Computed values

| formula | symmetry | functional | result |
|---|---|---|---|
| Tl2CaO2 | No. 166 | r²SCAN+rVV10 | main component Vzz of the EFG tensor at Tl -16.4 ×10²¹ V/m²; Tl-site field-gradient asymmetry parameter 0.00; main component Vzz of the EFG tensor at Ca 1.11 ×10²¹ V/m²; Ca-site field-gradient asymmetry parameter 0.00; size of the Ca NMR quadrupolar coupling CQ 1.10 MHz; max. NQR freq. (Ca) 0.235 MHz |
| laitakarite (Bi4Se3) | - | optB86b-vdW | E_f -0.27 eV/atom |